Computed values

According to r²SCAN, Y2Ni2Te (P-6m2, #187) has a volume per atom of 22.2 A^3/atom.
At the r2SCAN+U+rVV10 and HSE06 level, Tl2WCl6 (I4/mmm, #139) (remark: has imaginary modes) shows a clamped-ion dielectric permittivity ε(∞) of 3.96, an index of refraction of 1.99, a birefringence of 0.046, a normal-incidence reflectivity from ε∞ of 0.110, an electronic part of the polarisability (αel) of 27.9 Å³ per formula unit and a maximum polar-mode LO frequency ωLO of 340 cm-1.
At the HSE level, Nb6RhGa (Pm-3) shows a volume per atom of 16.9 A^3/atom.
According to r²SCAN, CaAgZn3 (I4mm, #107) has a L* value of 93, a color coordinate a* of -2, a color parameter b* of 3 and a chroma in the CIE L*a*b* colour space of 4.